DFT results

cubic Au3Tm3Sb4 (space group I-43d) (absolute temperature 600 K) was studied in r²SCAN, where its cutoff frequency for 50% of the phonon heat transport equals 25 cm⁻¹ and its cutoff frequency for 90% of the phonon heat transport equals 68 cm⁻¹.